When F₂NbRb₅S₄ (Amm2) is calculated with r²SCAN+rVV10 shifted to the HSE06 gap, the refractive index at 589 nm (along a) is 1.91, the refractive index at 589 nm (along b) is 1.90 and the refractive index at 589 nm (along c) is 1.92.
When Cs2U2W2O13 (P-1) is calculated with r²SCAN shifted to the HSE06 gap, the refractive index at 589 nm (at 5° from c) is 1.88, the refractive index at 589 nm (at 21° from a) is 1.92 and the refractive index at 589 nm (at 41° from b) is 1.92.
We ran r²SCAN shifted to the HSE06 gap on B₄O₇Rb₂ (P1̄) and found that its refractive index at 589 nm (nearly perpendicular to the ac plane) is 1.56, its refractive index at 589 nm (at 13° from a) is 1.57 and its refractive index at 589 nm (at 23° from c) is 1.58.
We ran r²SCAN shifted to the HSE06 gap on C₄CdN₄S₄Zn (I4̄) and found that its refractive index at 589 nm (across c) is 1.99 and its refractive index at 589 nm (along c) is 1.84.
We ran r²SCAN shifted to the HSE06 gap on Ca₃MgN₆U₂ (C2/m) and found that its refractive index at 589 nm (at 4° from c) is 2.49, its refractive index at 589 nm (at 5° from b) is 2.64 and its refractive index at 589 nm (nearly perpendicular to the bc plane) is 2.71.
We ran r²SCAN+U+rVV10 shifted to the HSE06 gap on KVCl4 (I-4) and found that its refractive index at 589 nm (across c) is 1.77 and its refractive index at 589 nm (along c) is 1.75.
When F₃OV (Cm) is calculated with r²SCAN+rVV10 shifted to the HSE06 gap, the refractive index at 589 nm (at 10° from a) is 1.80, the refractive index at 589 nm (along b) is 1.89 and the refractive index at 589 nm (at 35° from c) is 1.99.
We ran r²SCAN+rVV10 shifted to the HSE06 gap on AsHgS₃Tl (Cmce) and found that its refractive index at 589 nm (along a) is 2.98, its refractive index at 589 nm (along b) is 3.07 and its refractive index at 589 nm (along c) is 3.01.
When AsBrF₆Rb₂ (C2/m) is calculated with r²SCAN shifted to the HSE06 gap, the refractive index at 589 nm (nearly perpendicular to the ab plane) is 1.49, the refractive index at 589 nm (along b) is 1.50 and the refractive index at 589 nm (at 3° from a) is 1.50.
We ran r²SCAN+U shifted to the HSE06 gap on Fe₁₀O₁₁ (P1̄) and found that its refractive index at 589 nm (at 36° from c) is 2.18, its refractive index at 589 nm (at 18° from a) is 2.41 and its refractive index at 589 nm (at 56° from b) is 2.46.
We ran r²SCAN+rVV10 shifted to the HSE06 gap on CsSeS (P-1) and found that its refractive index at 589 nm (at 29° from b) is 1.86, its refractive index at 589 nm (at 3° from a) is 2.13 and its refractive index at 589 nm (at 39° from c) is 2.78.
When BiF₄Rb (Pmmn) is calculated with r²SCAN shifted to the HSE06 gap, the refractive index at 589 nm (along a) is 1.64, the refractive index at 589 nm (along b) is 1.64 and the refractive index at 589 nm (along c) is 1.62.
When F₆IrTl₃ (Immm) is calculated with r²SCAN shifted to the HSE06 gap, the refractive index at 589 nm (along a) is 1.88, the refractive index at 589 nm (along b) is 1.84 and the refractive index at 589 nm (along c) is 1.88.
When IrP₂Si₃ (P1) is calculated with r²SCAN shifted to the HSE06 gap, the refractive index at 589 nm (at 28° from a) is 4.15, the refractive index at 589 nm (at 11° from b) is 4.45 and the refractive index at 589 nm (at 34° from c) is 4.90.
We ran r²SCAN+U shifted to the HSE06 gap on FO₃V₂ (C2) and found that its refractive index at 589 nm (along b) is 3.09, its refractive index at 589 nm (at 46° from c) is 3.12 and its refractive index at 589 nm (at 25° from a) is 3.55.
When AgGaOS (P2₁/c) is calculated with r²SCAN shifted to the HSE06 gap, the refractive index at 589 nm (at 30° from c) is 2.40, the refractive index at 589 nm (along b) is 2.43 and the refractive index at 589 nm (at 38° from a) is 2.60.
We ran r²SCAN+rVV10 shifted to the HSE06 gap on BrH₂Pr (R3̄m) and found that its refractive index at 589 nm (across c) is 2.48 and its refractive index at 589 nm (along c) is 2.22.
We ran r²SCAN+rVV10 shifted to the HSE06 gap on Bi₂Cs₂NaTl (Ibam) and found that its refractive index at 589 nm (along a) is 3.10, its refractive index at 589 nm (along b) is 3.12 and its refractive index at 589 nm (along c) is 2.54.
We ran r²SCAN+rVV10 shifted to the HSE06 gap on C₃H₃N₃S₃ (P1̄) and found that its refractive index at 589 nm (at 24° from b) is 1.70, its refractive index at 589 nm (at 50° from a) is 2.40 and its refractive index at 589 nm (at 36° from c) is 2.48.
We ran r²SCAN+U shifted to the HSE06 gap on Y2CoPdO6 (P21/c) and found that its refractive index at 589 nm (at 9° from a) is 2.90, its refractive index at 589 nm (nearly perpendicular to the ab plane) is 2.97 and its refractive index at 589 nm (along b) is 3.05.
We ran r²SCAN+U shifted to the HSE06 gap on CrO₆SmTe (P3̄1c) and found that its refractive index at 589 nm (across c) is 1.99 and its refractive index at 589 nm (along c) is 1.92.
When C₂₀H₁₈I₂N₂O₆Pd (P1̄) is calculated with r²SCAN+rVV10 shifted to the HSE06 gap, the refractive index at 589 nm (at 45° from a) is 1.59, the refractive index at 589 nm (at 37° from b) is 2.03 and the refractive index at 589 nm (at 32° from c) is 2.14.
When body-centered tetragonal BLi₃N₂ is calculated with r²SCAN shifted to the HSE06 gap, the refractive index at 589 nm (across c) is 2.00 and the refractive index at 589 nm (along c) is 1.88.
When B₅LiO₁₀Pb₂ (P2₁/m) is calculated with r²SCAN shifted to the HSE06 gap, the refractive index at 589 nm (at 53° from c) is 1.85, the refractive index at 589 nm (at 35° from a) is 1.85 and the refractive index at 589 nm (along b) is 1.87.